First-principles data

| Formula | Symmetry | System | Method | Remark | Result |
|---|---|---|---|---|---|
| Sr2LuIrO6 | P21/c | at 600 K | DFT-r2SCAN | - | phonon thermal conductivity 2.1 W/(m·K); lattice contribution to thermal conductivity in the isotopically pure limit 2.1 W/(m·K); phonon thermal conductivity for a grain size of 100 nm 1.8 W/(m·K); phonon thermal diffusivity 0.72 mm²/s; volumetric specific heat at constant volume 2.93 MJ/(m³ K); heat-capacity-weighted mean anharmonic linewidth relative to frequency (%) 5.3 |
| Ba3Sc2S6 | I4/mmm | at 300 K | r2SCAN+rVV10 | - | phonon thermal conductivity 2.1 W/(m·K); lattice contribution to thermal conductivity in the isotopically pure limit 2.1 W/(m·K); phonon thermal conductivity for a grain size of 100 nm 1.7 W/(m·K); phonon thermal diffusivity 1.5 mm²/s; volumetric specific heat at constant volume 1.40 MJ/(m³ K); heat-capacity-weighted mean anharmonic linewidth relative to frequency (%) 4.2 |
| Ni2PdF8 | C2/m | at 600 K | r2SCAN+U | - | phonon thermal conductivity 2.5 W/(m·K); lattice contribution to thermal conductivity in the isotopically pure limit 2.5 W/(m·K); phonon thermal conductivity for a grain size of 100 nm 2.1 W/(m·K); phonon thermal diffusivity 0.74 mm²/s; volumetric specific heat at constant volume 3.39 MJ/(m³ K); heat-capacity-weighted mean anharmonic linewidth relative to frequency (%) 7.3 |
| SrNb₄O₆ | P4/mmm | temperature: 600 K | DFT-r2SCAN | metallic, and in good metals electrons carry most of the heat; by r2SCAN, their part is 19 W/(m K) at 300 K; the lattice part leaves out scattering by electrons, so may be too high | lattice thermal conductivity (κ_l) along [100] 3.8 W/(m·K); κ_L,b 3.8 W/(m·K); LTC along the c-axis 1.0 W/(m·K) |